First-principles data

HSEsol predicts that vacancy-ordered double perovskite Cs2SnBr6 [Fm-3m] has a cell volume V (36 atoms) of 1269 Å³.

rMS-RPBEl predicts that VCoGe [P63mc] has a cell volume V of 76.98 Å³, a number of atoms in the cell of 6 and a volume per atom of 12.83 Å³.

r²SCAN gives Hf7 Mo1 O16 [P1] a unit-cell volume (Z = 1) of 264.7 Å³.

SevenNet-l3i5 (machine-learned potential) predicts that Cu1 F6 Ge1 [P$\bar{1}$] has a volume of the unit cell of 100.6 Å³ and a number of atoms in the cell of 8.

PBEsol gives Ba1 Cl1 I1 [F$\bar{4}$3m] a volume of the conventional unit cell of 474.1 Å³ and a number of formula units Z of 4.

r²SCAN gives Zr2CoIr3Si4 [P-4m2] a unit cell volume of 152.3 Å³ and a number of atoms in the cell of 10.

r²SCAN predicts that Ge1 Si1 [P6$_{3}$/mmc] has a volume of the conventional unit cell of 71.34 Å³ and a number of formula units Z of 2.

PET-MAD-S 1.6 (machine-learned potential) gives Be8 Hf1 Ti3 [Fmmm] a conventional cell volume of 571.5 Å³ and a number of formula units Z of 4.